First-principles data

According to RPA@r2SCAN, AlIn2N2P in P3m1, trigonal has a ΔH_f of -0.27 eV/atom.
According to r2SCAN+U, Na4Ce2Br9 in P-3c1, trigonal has an energy above the convex hull of 23 meV per atom and a ρ of 3.70 g cm⁻³.